Calculated properties

Calculations on InAgSr2 [No. 225] with r2SCAN meta-GGA yield an average Bader volume of Sr of 21.8 Å3, an average Bader volume of Ag of 38.1 Å3 and an average Bader volume of In of 45.4 Å3.

With r2SCAN+rVV10, we obtain for AuAgY2Se4 [No. 187] an average Bader volume of Ag of 33.4 Å3, an average Bader volume of Y of 15.2 Å3, an average Bader volume of Au of 35.7 Å3 and an average Bader volume of Se of 34.9 Å3.

Calculations on La3Pd4Ga7 [C2/m] with r2SCAN meta-GGA yield an average Bader volume of La of 21.3 Å3, an average Bader volume of Pd of 21.8 Å3 and an average Bader volume of Ga of 17.8 Å3.

With r2SCAN meta-GGA, we obtain for Cr2MgPbO8 [No. 164] an average Bader volume of Pb of 20.4 Å3, an average Bader volume of Mg of 4.7 Å3, an average Bader volume of Cr of 7.1 Å3 and an average Bader volume of O of 16.4 Å3.

Calculations on CoMnSb [No. 225] with r2SCAN meta-GGA yield an average Bader volume of Mn of 12.6 Å3, an average Bader volume of Co of 12.9 Å3 and an average Bader volume of Sb of 24.2 Å3.

With r2SCAN+rVV10, we obtain for C8H9N3O2S2 [No. 2] an average Bader volume of C of 9.1 Å3, an average Bader volume of H of 5.9 Å3, an average Bader volume of O of 18.4 Å3, an average Bader volume of N of 14.6 Å3 and an average Bader volume of S of 14.4 Å3.

Calculations on PuBe2TlF8 [No. 2] with r2SCAN+U yield an average Bader volume of Tl of 31.2 Å3, an average Bader volume of Be of 1.3 Å3, an average Bader volume of Pu of 18.0 Å3 and an average Bader volume of F of 15.2 Å3.

With r2SCAN meta-GGA, we obtain for FeCuCa2O3Se [No. 129] an average Bader volume of Ca of 12.2 Å3, an average Bader volume of Cu of 13.0 Å3, an average Bader volume of Fe of 7.9 Å3, an average Bader volume of O of 13.8 Å3 and an average Bader volume of Se of 25.9 Å3.

Calculations on NbHfSi [No. 129] with r2SCAN meta-GGA yield an average Bader volume of Hf of 15.6 Å3, an average Bader volume of Nb of 15.7 Å3 and an average Bader volume of Si of 21.8 Å3.

Calculations on AuIrCa2 [No. 123] with r2SCAN meta-GGA yield an average Bader volume of Ca of 12.8 Å3, an average Bader volume of Ir of 29.5 Å3 and an average Bader volume of Au of 30.5 Å3.

Calculations on Al3Sc2La [No. 123] with r2SCAN meta-GGA yield an average Bader volume of La of 24.6 Å3, an average Bader volume of Sc of 12.9 Å3 and an average Bader volume of Al of 26.9 Å3.

Calculations on Mg8Rh2Pt [C2/m] with r2SCAN meta-GGA yield an average Bader volume of Mg of 6.7 Å3, an average Bader volume of Rh of 44.9 Å3 and an average Bader volume of Pt of 48.4 Å3.